| Crystal | Space group | System | Theory | Result | lab value |
|---|---|---|---|---|---|
| TbPO4 (terbium orthophosphate) | I41/amd | - | HSEsol | static dielectric constant 8.2 | static permittivity 8.5 (ceramic, microwave frequency) |
| SrPd3Hf4O12 | Im-3 | - | r²SCAN | energy above hull 83 meV/atom; cohesive energy 6.40 eV/atom; density 9.02 g/cm³; formation energy with spin-orbit coupling -2.720 eV/atom | - |
| bixbyite indium sesquioxide | - | Al-W pair (Al_In–W_In) | r²SCAN | binding energy (positive if they attract) (Al_In(0) + W_In(+3) → Al_In–W_In(+3)) 0.16 eV | - |
| Mg4PbSiO8 | P3m1 | - | TPSS | volume 11.7 Å³ per atom | - |